Computed values

Task: estimate the r²SCAN result for Ba2MgO3 in Immm, no. 71.
Answer: magnetic moment 0.00 μB/formula unit

Task: estimate the HSEsol result for NaAlS2 in I-42d, no. 122.
Answer: magnetic moment 0.00 μB/formula unit

Task: estimate the HSE06+D3 result for Cs2GeTe4 in Pnma, no. 62.
Answer: magnetic moment 0.00 μB/formula unit

Task: estimate the r²SCAN result for CdTiTeO6 in P2_1, no. 4.
Answer: magnetic moment 0.00 μB/formula unit

Task: estimate the r²SCAN result for CuGaO2 in Pna21.
Answer: magnetic moment 0.00 μB/formula unit

Q: What does r2SCAN+rVV10 give for Pt4Ge in P3m1?
A: The magnetic moment is 0.00 μB/formula unit.

Q: What does r2SCAN+rVV10 give for LiCa2CuSb4 in Pm, no. 6?
A: The magnetic moment is 0.00 μB/formula unit.

Task: estimate the r²SCAN result for CsScSn in P4/nmm, no. 129.
Answer: magnetic moment 0.00 μB/formula unit

Task: estimate the revPBE result for FeMoPBi in Pm (remark: another spin order may be lower).
Answer: magnetic moment 1.26 μB/formula unit

Task: estimate the r²SCAN result for KP3O8 in P-3, no. 147.
Answer: magnetic moment 0.00 μB/formula unit

Task: estimate the r2SCAN+rVV10 result for MnPd3Te8 in C2/m, no. 12 (remark: the magnetic order is undecided).
Answer: magnetic moment 0.00 μB/formula unit

Q: What does r²SCAN give for Sc6CoO12 in R-3 (remark: another spin order may be lower)?
A: The magnetic moment is 3.00 μB/formula unit.

Task: estimate the LAK result for MnFeNi6 in P4/mmm.
Answer: magnetic moment 11.04 μB/formula unit

Q: What does WC give for Mn3Ga in Pm-3n (remark: not the ground state; doubtful)?
A: The magnetic moment is 1.28 μB/formula unit.

Task: estimate the r2SCAN+D4 result for hafnium dinitride in P6_3/mmc, no. 194.
Answer: magnetic moment 0.00 μB/formula unit

Q: What does r²SCAN give for ZrOsIrGa in F-43m, no. 216?
A: The magnetic moment is 0.00 μB/formula unit.